{"compound": "In2O3", "space_group": "Pbcn", "system": "O vacancy, site 4c at 0 0.96 0.25, in the growth that favours it most", "method": "r²SCAN with HSE06 band edges", "remark": "further charges may be stable", "defect formation energy at the valence band maximum (q = +2) [eV]": -4.21, "defect formation energy at the valence band maximum (q = +1) [eV]": -1.79, "defect formation energy at the valence band maximum (q = 0) [eV]": 0.67}
{"compound": "zinc-blende beryllium selenide", "space_group": "F-43m", "system": "N on the Se site (N_Se), growth conditions giving the lowest defect formation energy", "method": "r²SCAN with HSE06 band edges", "defect formation energy at the valence band maximum (q = 0) [eV]": 2.71, "defect formation energy at the valence band maximum (q = -1) [eV]": 2.91}
{"compound": "Zn2SnSiP4", "space_group": "I-4", "system": "Al on Zn's site, site 2a at 0 0 0, in the growth that favours it most", "method": "r²SCAN with HSE06 band edges", "defect formation energy at the valence band maximum (q = +1) [eV]": -0.74, "defect formation energy at the valence band maximum (q = 0) [eV]": 1.17}
{"compound": "ScSbSe3", "space_group": "P21/m", "system": "Te on Sb's site, in the growth that favours it most", "method": "r²SCAN+rVV10 with HSE06 band edges", "defect formation energy at the valence band maximum (q = +1) [eV]": 0.43, "defect formation energy at the valence band maximum (q = 0) [eV]": 0.66, "defect formation energy at the valence band maximum (q = -1) [eV]": 0.96}
{"compound": "rock-salt potassium hydride", "system": "K interstitial (K_i), assuming phase equilibrium with the bulk decomposition products", "method": "r²SCAN with HSE06 band edges", "defect formation energy at the valence band maximum (q = +1) [eV]": -1.10, "defect formation energy at the valence band maximum (q = 0) [eV]": 3.26}
{"compound": "scandium oxysulfide", "space_group": "P63/mmc", "system": "Zr on the Sc site (Zr_Sc), growth conditions giving the lowest defect formation energy", "method": "r²SCAN with HSE06 band edges", "remark": "further charges may be stable", "defect formation energy at the valence band maximum (q = +1) [eV]": -2.18}
{"compound": "rosiaite-type calcium metaantimonate", "system": "O interstitial (O_i), growth conditions giving the lowest defect formation energy", "method": "r²SCAN with HSE06 band edges", "defect formation energy at the valence band maximum (q = 0) [eV]": 3.12, "defect formation energy at the valence band maximum (q = -1) [eV]": 7.16, "defect formation energy at the valence band maximum (q = -2) [eV]": 10.79}
{"compound": "Bi2MgO4", "space_group": "C2/m", "system": "Mg vacancy (V_Mg), growth conditions giving the lowest defect formation energy", "method": "r²SCAN with HSE06 band edges", "defect formation energy at the valence band maximum (q = +4) [eV]": 1.70, "defect formation energy at the valence band maximum (q = +3) [eV]": 1.37, "defect formation energy at the valence band maximum (q = +1) [eV]": 2.24, "defect formation energy at the valence band maximum (q = -2) [eV]": 4.35}